tetragonal Al4AgCu3Y2 (P-4m2) by r2SCAN => cell volume per atom 17.7 Å3/atom
cubic ZnCoRhTi (110) surface (F-43m), 6.2 Å thick layer by HSE06 => work function φ 4.27 eV
monoclinic InScLa2O6 (P21/c) by r2SCAN => maximum phonon frequency 643 cm⁻¹, average phonon wavenumber 298 cm⁻¹, Debye temperature from the first moment of the phonon density of states 571 K, widest gap in the phonon density of states 62 cm⁻¹, energy of zero-point lattice vibrations 55.3 meV per atom, specific heat capacity at constant volume cV (T = 298 K) 0.385 J/g·K
monoclinic FeBa3Sb2O6 (C2/m) by r2SCAN+U => magnetic moment per atom 0.00 Bohr magnetons per atom
Ti6C2O2N (C2/m) by r2SCAN => lightness in the CIE L*a*b* color space 80, CIELAB a* (+ red, − green) -1, b* 7, C* (CIELAB color) 7
monoclinic BiTi3Te (P21/m) by r2SCAN => K0 61 GPa
tetragonal ZnSr2N2 (I4/mmm), p-type carriers by HSE06 + spin-orbit coupling => Seebeck coefficient (1e+18 cm⁻³ doping, 300 K) 600 uV/K, Seebeck coefficient (1e+19 cm⁻³ doping, 300 K) 403 uV/K, Seebeck coefficient (1e+20 cm⁻³ doping, 300 K) 218 uV/K, Seebeck coefficient (1e+21 cm⁻³ doping, 300 K) 70 uV/K
hexagonal GaNa3K6Sb4 (P63/mmc) by r2SCAN+rVV10 => elastic shear modulus 12.4 GPa, elastic modulus 30.8 GPa, Poisson's ratio (μ) 0.24, density ρ 3.10 g/cm^3, bulk modulus B 19.9 GPa, universal anisotropy index A^U 0.07